| compound | symmetry | method | unit cell volume (3 atoms) [Å³] | volume per atom [Å³] |
|---|---|---|---|---|
| RhTeBr | P3m1 | DFT (PBE) | 88.47 | 29.49 |